Calculated properties

Ca2Pd5Ga5 in Pmmm was studied in r2SCAN, where its calcium 3d density of states at the Fermi energy per eV per calcium atom equals 0.28, its palladium 4d density of states at the Fermi energy per eV per palladium atom equals 0.23, its gallium 4s density of states at the Fermi energy per eV per gallium atom equals 0.040 and its gallium 4p density of states at the Fermi energy per eV per gallium atom equals 0.43.

Within r2SCAN, Ca2Ni3AlP4 in P-4m2 is found to have a calcium 3d density of states at the Fermi energy per eV per calcium atom of 0.10, a nickel 3d density of states at the Fermi energy per eV per nickel atom of 0.47, an aluminum 3p density of states at the Fermi energy per eV per aluminum atom of 0.035 and a phosphorus 3p density of states at the Fermi energy per eV per phosphorus atom of 0.25.